We ran r²SCAN on Gd4Ru6O19 (I23) and found that its abs(CQ) for Ru is 132 MHz and its highest-frequency Ru NQR line is 38.8 MHz.
When TiGe2O6 (C2/c) is calculated with r²SCAN, the abs(CQ) for Ge is 14.3 MHz and the highest-frequency Ge NQR line is 2.33 MHz.